Computed values

r2SCAN+rVV10 with HSE06 band edges predicts that Sr3P4(010) on hexagonal CdSe(10-10) has a valence band offset of Sr3P4 with respect to CdSe of 1.26 eV and a conduction band offset of Sr3P4 with respect to CdSe of 1.30 eV. r2SCAN+rVV10 with HSE06 band edges gives ZnSe(110) on GaAs(110) a valence band offset of ZnSe with respect to GaAs of -1.01 eV and a conduction band offset of ZnSe with respect to GaAs of 0.0216 eV. When the interface of GaAs with ZnSe is measured, the valence band offset is 0.96 eV (in size, varies up to 0.15 eV with processing) and the conduction band offset is 0.059 eV (in size, 298 K, transverse acoustoelectric voltage spectroscopy).